[DFT-r2SCAN] SnCd4Te5 (R3m): unit-cell volume (hexagonal axes) = 1116 Å³, number of formula units Z = 3, volume per atom = 37.20 Å³
[DFT-PBEsol] VNbO4 (Pbcn): unit-cell volume = 253.5 Å³, number of formula units Z = 4
[revPBE] Pd3Si (Pnma): unit-cell volume (Z = 4) = 241.9 Å³
[PBE0] Ca4SnGeTe6 (C2/m): unit-cell volume = 759.5 Å³, number of formula units Z = 2
[PBE+D3(BJ)] HfNbSe4 (C2/m): unit-cell volume (12 atoms) = 266.7 Å³
[DFT-r2SCAN] Li3Rh6SiGe2 (Immm): unit-cell volume (Z = 2) = 295.9 Å³, volume per atom = 12.33 Å³
[r2SCAN+rVV10] Pb2SeS (R-3m): unit-cell volume (hexagonal axes) = 330.8 Å³, number of atoms in the cell = 12, volume per atom = 27.57 Å³
[DFT-r2SCAN] CrNiRh (P4/mmm): unit-cell volume (12 atoms) = 149.8 Å³